Computed values

[r²SCAN] wurtzite CuCl (P6_3mc): cell volume = 76.94 Å³, number of formula units Z = 2
[r²SCAN] K3TaO8 (I-42m): unit-cell volume = 360.7 Å³, number of formula units Z = 2
[r²SCAN] CoPt (P4/nmm): conventional cell volume (4 atoms) = 52.81 Å³
[r2SCAN-L] Co3GaAl2 (P4/mmm): unit cell volume (6 atoms) = 68.45 Å³, volume per atom = 11.41 Å³
[GGA-PBE] Fe2Co2PtNi3 (Pmm2): volume of the conventional unit cell (Z = 1) = 94.66 Å³
[r²SCAN] LiRhTeO6 (P-31c): unit cell volume (18 atoms) = 207.2 Å³, volume per atom = 11.51 Å³
[GGA-PBEsol] GaAl2As3 (P3m1): cell volume V = 137.2 Å³, number of atoms in the cell = 6
[r²SCAN] Sc3Y2Ga2N7 (R3m): unit-cell volume (hexagonal axes, 42 atoms) = 494.0 Å³, volume per atom = 11.76 Å³
[GGA-PBE] HfSi2O6 (C222): unit-cell volume = 307.3 Å³, number of formula units Z = 2
[r²SCAN] Y3Cu2Ga (P-3m1): unit-cell volume (12 atoms) = 258.6 Å³
[r2SCAN+rVV10] Mg3Hg12FeSe16 (I-43m): cell volume (64 atoms) = 1789 Å³, volume per atom = 27.96 Å³
[r²SCAN] MgZnGa2 (Pnma): unit cell volume (16 atoms) = 276.2 Å³
[BEEF-vdW] TaNbCo4Al6 (I4/mmm): unit-cell volume (24 atoms) = 319.7 Å³
[r²SCAN] Li2SrCa2O4 (R-3m): unit cell volume (hexagonal axes) = 684.7 Å³, number of formula units Z = 6
[r²SCAN] VMnCoGa (P-43m): conventional cell volume (Z = 4) = 196.6 Å³
[PBEsol+D3(BJ)] Ba2Cu2Cd2S5 (C2/m): cell volume = 462.3 Å³, number of formula units Z = 2, volume per atom = 21.01 Å³